According to r2SCAN+rVV10 shifted to the HSE06 gap, Cd2Cl8PuRb in P-1 has a principal refractive index at 589 nm (19° from a) of 1.68, a refractive index n at 46° from [010] (λ = 589 nm) of 1.71 and a refractive index (589 nm, 43° from c) of 1.73.

At the r2SCAN shifted to the HSE06 gap level, HfInO6Ta in P-31c shows a refractive index perpendicular to the c axis at 589 nm of 2.15 and an index of refraction along c at a wavelength of 589 nm of 2.02.